rhombohedral KLaS2 (space group #166) / PBEsol / cell volume (hexagonal axes, 12 atoms): 338.1 Å³
monoclinic ZrTiS6 (space group #6) / r2SCAN+D3(BJ) / cell volume: 157.3 Å³ / number of formula units Z: 1
high tridymite (SiO2) / SevenNet-l3i5 (machine-learned potential) / cell volume: 207.5 Å³ / number of atoms in the cell: 12
orthorhombic Sb2OS2 (space group #36) / LDA / cell volume: 406.4 Å³ / number of atoms in the cell: 20 / volume per atom: 20.32 Å³
tetragonal Nb6FeCu (space group #139) / r2SCAN / cell volume (Z = 2): 264.5 Å³
monoclinic Ca4CuAu3Ga2 (space group #8) / r2SCAN+D4+SOC / cell volume (20 atoms): 439.5 Å³
orthorhombic LaPS (space group #62) / PBE / cell volume (Z = 4): 274.6 Å³
trigonal Ir2Pt (space group #164) / r2SCAN / cell volume: 43.88 Å³ / number of formula units Z: 1
rhombohedral In3Ga3PAs5 (space group #146) / LDA / cell volume (hexagonal axes, Z = 3): 874.5 Å³
monoclinic SrSiB2O6 (space group #15) / PBE / cell volume: 356.4 Å³ / number of formula units Z: 4
C28H12F4N4O2S2 (space group P-1) / rVV10 / cell volume (52 atoms): 568.2 Å³ / volume per atom: 10.93 Å³
monoclinic YMo2N3 (space group #12) / r2SCAN / cell volume (72 atoms): 890.6 Å³
Mg2Cd3Hg3Se8 (space group P222) / vdW-DF-cx / cell volume: 458.0 Å³ / number of atoms in the cell: 16
monoclinic Hf2Ni3Cu4 (space group #12) / SevenNet-l3i5 (machine-learned potential) / cell volume: 235.3 Å³ / number of atoms in the cell: 18
tetragonal NaGaSe2 (space group #122) / PBE / cell volume: 441.6 Å³ / number of atoms in the cell: 16 / volume per atom: 27.60 Å³
trigonal CsYHf2O6 (space group #162) / r2SCAN0 / cell volume: 201.6 Å³ / number of atoms in the cell: 10
hexagonal ScAlO3 (space group #194) / r2SCAN+U / cell volume: 103.5 Å³ / number of atoms in the cell: 10 / volume per atom: 10.35 Å³
orthorhombic RhCuAl (space group #47) / PBEsol / cell volume (Z = 3): 140.1 Å³ / volume per atom: 15.57 Å³
cubic Ni4Zn9 (space group #217) / r2SCAN / cell volume (Z = 4): 667.7 Å³
rock-salt LiF / r2SCAN0 / cell volume: 62.08 Å³ / number of formula units Z: 4
orthorhombic Ca3GaAlSn2 (space group #44) / r2SCAN / cell volume: 387.8 Å³ / number of formula units Z: 2 / volume per atom: 27.70 Å³
covellite CuS (space group P63/mmc) / vdW-DF-cx / cell volume (12 atoms): 199.4 Å³
trigonal Si3C (space group #164) / MEAM (force field) / cell volume (Z = 2): 121.3 Å³
tetragonal GdB2C2 (space group #127) / PET-OMat-S (machine-learned potential) / cell volume: 105.4 Å³ / number of formula units Z: 2